DFT results

Crystal, Symmetry, Case, Theory, Result
HfPtAl, P6̄2c, -, HSE06, electronic density of states near the Fermi level (within about 0.4 eV) 0.283 states/eV per atom
CdSb₂S₄, C2/m, -, HSE06, computed Eg (direct) 2.10 eV
inverse spinel magnesium indium oxide, Imma, -, r2SCAN, E above hull 33 meV/atom; atomisation energy per atom 4.69 eV per atom; crystal density 6.02 g cm⁻³
Hf₂Fe₂Co₅, Fmmm, -, r²SCAN + SOC, magnetocrystalline anisotropy K 4.01 MJ/m³; MCA energy 0.42 meV per magnetic atom; μ₀H_a 8.9 T; magnetic hardness parameter 1.99; theoretical (BH)_max 254 kJ/m³; spin magnetization 1.13 T
Nb₄O₅(001) surface, P4₂/nmc, thickness t = 4.8 Å, PBEsol+DMFT, highest long-lived on-site d-electron moment in the paramagnetic (PM) phase 0.133 μB; max. instantaneous d moment 1.597 μB; quasiparticle mass enhancement 1.135
NaBaSeF, P4/nmm, -, r²SCAN+rVV10, nearest-neighbour bond length d(Ba–F) 2.64 Å; nearest-neighbour bond length d(Na–Se) 2.86 Å
VIrSn, F4̄3m, -, r2SCAN, ⟨ħω_LO⟩ 31 meV
LiAg₂PS₄, I4̄2m, Va_S, r²SCAN with HSE06 band edges, ZPL (e⁻ capture at q = +1) 2.19 eV; relaxation energy for electron capture in charge state +1 0.66 eV; average vibrational quantum for electron capture by a centre of charge +1 41 meV; lower-bound estimate of the Huang–Rhys parameter S for electron trapping in charge state +1 16.1; classical ΔEb for nonradiative electron capture at charge +1 0.88 eV; emission peak energy for radiative electron capture in charge state +1 1.53 eV
In2SnO5, Cmcm, at 600 K, r2SCAN, "phononic part of the thermal conductivity for heat flow along the crystallographic a axis 3.9 W/m-K; κL,b 3.2 W/m-K; phonon thermal conductivity parallel to c 5.2 W/m-K"
SrCaFeN₂, C2/m, -2.25% strain applied along the [100] axis, r2SCAN, total magnetic moment per atom 0.00 μB per atom
HfRuIrZn, F-43m, -, r2SCAN, formation energy -0.61 eV per atom
InBr₂F, Immm, -, r2SCAN, r2SCAN band gap without spin-orbit coupling 3.05 eV